Crystal	Symmetry	Method	Permittivity at 633 nm (ε1)	Permittivity at 633 nm (ε2)
Zr-Mn-Ga compound ZrMnGa2	P4/mmm, #123	r²SCAN	3.0	19